Calculated properties

When Pd5AgAu6 in Cmmm is calculated with DFT (r2SCAN), the interband contribution to ε2 at 3 eV is 12 and the interband contribution to ε2 at 5 eV is 5.0.
When substitutional Li on the Mg site (Li_Mg) in Mg3BN3 in No. 123 (Wyckoff position 2h (0.5, 0.5, 0.26)) is calculated with r2SCAN with HSE06 band edges (remark: further charges may be stable), the acceptor ionization energy (0/-) is 0.60 eV and the (0/-) acceptor level below the conduction band is 0.66 eV.
When Na4TbY3Te8 in No. 166 is calculated with r2SCAN+rVV10, the conduction-band density-of-states effective mass is 1.3 m_0, the effective conduction band density of states (300 K) is 3.5e+19 cm⁻³, the energy offset of the second conduction band from the first is 0.00 eV, the mh is 0.53 m_0, the mh* (DOS) is 1.1 m_0 and the valence band effective density of states Nv at 300 K is 2.8e+19 cm⁻³.
We ran DFT (r2SCAN) on γ-Si3N4 (calculated at 600 K) and found that its Λ_median of heat-carrying phonons is 60 nm, its median vg (heat carriers) is 8.1 km s⁻¹ and its median τph (heat carriers) is 5.8 ps.
When Sr3Zn2Al7 in No. 12 is calculated with DFT-PBEsol, the density of states within about 0.4 eV of the Fermi energy is 0.372 states/eV per atom.
We ran DFT (r2SCAN) on La2Ag2Si3 in Cmcm and found that its mean imaginary dielectric constant ε₂ due to interband transitions at wavelengths of 800 to 2500 nm is 23.
We ran r2SCAN+SOC on Sr substituting for Ba in Ba2UZnO6 in Fm-3m (1 in 8) and found that its energy of substitution is 0.30 eV.
We ran hybrid DFT (HSE06) on Ta3IrGa5 in P-62m and found that its density of states within about 0.2 eV of the Fermi energy is 0.486 states/eV per atom.